monoclinic Ca₂Ag₃Sn₂ [#12] was studied in r²SCAN, where its colour CIELAB (L*) equals 81, its colour CIELAB (a*) equals -1, its colour CIELAB (b*) equals 4 and its colour CIELAB (C*) equals 5. Within GGA-PBEsol, rhombohedral RbSnP [#160] is found to have an electron effective mass of 0.13 m_e. Within r2SCAN with HSE06 band edges, ScIr in contact with 3C-SiC(100) (remark: this method failed its lab check) is found to have an electron barrier of 0.72 eV and a hole barrier of 1.51 eV. triclinic KC₃O₅N₄H [#2] was studied in r²SCAN, where its nearest neighbours (C–H) equals 1.08 Å, its nearest neighbours (O–N) equals 1.24 Å, its nearest neighbours (C–N) equals 1.29 Å, its nearest neighbours (C–O) equals 1.33 Å and its nearest neighbours (K–O) equals 2.73 Å. Within r2SCAN+rVV10, pyrite CoS₂(100) on top of cubic Ge(100) is found to have a shortest distance across of 2.40 Å and an interface dipole of 0.09 eV. ZrTiB4 [P6/mmm] was studied in r²SCAN, where its field gradient Vzz (Zr) equals 4.26 ×10²¹ V/m², its field gradient's asymmetry (Zr) equals 0.00, its quadrupole coupling size (Zr) equals 18.1 MHz, its highest NQR line (Zr) equals 5.43 MHz, its field gradient Vzz (Ti) equals 1.66 ×10²¹ V/m² and its field gradient's asymmetry (Ti) equals 0.00. cubic Na₈TiAs₄ [#227] was studied in r²SCAN, where its shear modulus equals 16 GPa and its Young's modulus equals 39 GPa. Within r2SCAN+SOC, a neutral Si vacancy (next to 1 C) in monoclinic GeSiC [#8] (36-atom host supercell) is found to have a density of states within about 0.4 eV of the Fermi level of 0.155 states/eV per atom. Within r2SCAN+rVV10, Ta(110)/Al-terminated γ-LiAlO2-type LiAlO₂(101) (remark: this method failed a lab check: a work of adhesion's change between two substrates) is found to have a work of separation of 2.24 J/m², a work of adhesion (at most twice the metal's surface energy) of 2.24 J/m² and a contact angle of 102 degrees. Valence-band holes in orthorhombic aluminum antimonate (AlSbO₄) [#65] was studied in HSE06 with spin–orbit coupling, where its Seebeck coefficient at 600 K (doping 1e+18 per cm³) equals 623 μV/K, its Seebeck coefficient at 600 K (doping 1e+19 per cm³) equals 425 μV/K, its Seebeck coefficient at 600 K (doping 1e+20 per cm³) equals 234 μV/K and its Seebeck coefficient at 600 K (doping 1e+21 per cm³) equals 85 μV/K. The (11-20) surface of CsIF6 [R-3] (8.1 Å film) was studied in r²SCAN, where its surface energy equals 0.00 J/m2. A neutral Fe vacancy in monoclinic Sc₂FeSi₂ [#12] (in the iron-rich limit) was studied in r²SCAN, where its unrelaxed formation energy equals 1.54 eV and its change of net moment equals 2.4 μB. A neutral Rh-on-Ta antisite (next to 6 Pt, 2 Rh and 4 Ta) in orthorhombic Ta₆RhPt₅ [#71] (36-atom host supercell) was studied in SOGGA, where its density of states within about 0.4 eV of the Fermi level equals 0.613 states/eV per atom. hexagonal MnFeGe [#189] was studied in r2SCAN with spin–orbit coupling, where its orbital moments (spins along c, Fe) equals 0.106 μB. BaPuV2O8 [C2/m] was studied in r2SCAN+U, where its formation energy equals -2.91 eV/atom. Within HSE06 with spin–orbit coupling, conduction-band electrons in rhombohedral TlYS₂ [#166] is found to have a Seebeck coefficient at 900 K (doping 1e+18 per cm³) of -726 μV/K, a Seebeck coefficient at 900 K (doping 1e+19 per cm³) of -528 μV/K, a Seebeck coefficient at 900 K (doping 1e+20 per cm³) of -331 μV/K and a Seebeck coefficient at 900 K (doping 1e+21 per cm³) of -149 μV/K. Within r²SCAN, tetragonal LiFeBr₄ [#82] is found to have a lowest optical phonon at the zone centre (negative if imaginary) of 39.23 cm⁻¹. monoclinic Ca₂HfTiO₆ [#14] (T = 600 K) was studied in r²SCAN, where its median free path (heat carriers) equals 10 nm, its median speed (heat carriers) equals 3.2 km/s and its median lifetime (heat carriers) equals 2.6 ps. Within HSEsol, tetragonal Ti₄CoCu₈Al₃ [#123] (under an applied pressure of 8 GPa) (remark: doubtful: the cell isn't fully relaxed) is found to have a density of states within about 0.4 eV of the Fermi level of 0.389 states/eV per atom, a spin polarisation near the Fermi level of 6.13 % and a largest spin moment on one atom of 2.185 μB. Within r²SCAN, orthorhombic Mg₃Rh₁₃ [#38] is found to have a states at the Fermi level per eV per atom of its element (Rh 4d) of 1.26. Within r2SCAN with spin–orbit coupling, YCuSnS3 [Cmcm] is found to have a valence spin splitting of 0.00 meV, a valence spin splitting coefficient α of 0.00 eV Å, a conduction spin splitting of 0.00 meV and a conduction spin splitting coefficient α of 0.00 eV Å. Hg3Zn4Se7 [I-4m2] was studied in GGA-PBEsol, where its elastic constant C44 equals 29.61 GPa, its Poisson's ratio (Hill average) equals 0.341, its longitudinal speed of sound in a polycrystal equals 3.584 km/s, its transverse speed of sound in a polycrystal equals 1.762 km/s and its elastic Debye temperature equals 201.6 K. Within r²SCAN, monoclinic HfZr₂Fe₂Pd₂As₄ [#6] is found to have a states at the Fermi level per eV per atom of its element (Hf 5d) of 0.22, a states at the Fermi level per eV per atom of its element (Zr 4d) of 0.28, a states at the Fermi level per eV per atom of its element (Fe 3d) of 0.27, a states at the Fermi level per eV per atom of its element (Pd 4d) of 0.083, a states at the Fermi level per eV per atom of its element (As 4s) of 0.004 and a states at the Fermi level per eV per atom of its element (As 4p) of 0.066. Within HSE, monoclinic K₈Ba₄Y₄Se₁₁SI₃Br [#6] is found to have a computed band gap of 2.78 eV. tetragonal Y₂Pt₃AgGa₄ [#115] was studied in r²SCAN, where its plasma frequency equals 4.70 eV, its rms Fermi velocity equals 5.70 ×10⁵ m/s, its resistivity times mean free path equals 13.4 ×10⁻¹⁶ Ω m², its lowest plasma frequency equals 2.71 eV, its highest plasma frequency equals 5.43 eV and its resistivity times mean free path along best axis equals 10.1 ×10⁻¹⁶ Ω m². cubic TiNbCrMn [#216] was studied in r²SCAN, where its interband ε2 (0.5 eV) equals 38, its interband ε2 (0.75 eV) equals 16, its interband ε2 (1 eV) equals 12, its interband ε2 (1.25 eV) equals 15, its interband ε2 (1.5 eV) equals 20 and its interband ε2 (2 eV) equals 29. tetragonal CaYPt₂ [#123] was studied in r²SCAN, where its shear modulus equals 39 GPa and its Young's modulus equals 101 GPa. Within r2SCAN+rVV10, tetragonal CaAu₄Bi₄ [#87] is found to have a bulk modulus of 55 GPa. Within r²SCAN, B2 ScRh is found to have a nearest neighbours (Sc–Rh) of 2.78 Å. Within r²SCAN, orthorhombic Cs₂Ni₃S₄ [#69] is found to have a mean Bader basin volume (Cs) of 36.4 Å³, a mean Bader basin volume (Ni) of 13.8 Å³ and a mean Bader basin volume (S) of 26.4 Å³. Within r²SCAN, CeSbOSe2 [P21/m] is found to have a formation energy of -1.84 eV/atom. Within r2SCAN+rVV10, a single antimony impurity atom in orthorhombic copper germanium telluride (Cu₂GeTe₃) [#44] (remark: it replaces Te) is found to have a heat of solution at saturation of 0.24 eV and a change of volume of -3.4 Å³ per solute atom.